Computed values

## KBeSb (P-6m2, no. 187)
DFT-r2SCAN results
computed band gap volume deformation potential: 0.80 eV
band gap pressure coefficient: -26.2 meV per GPa
computed dE_g^dir/d ln V: -3.07 eV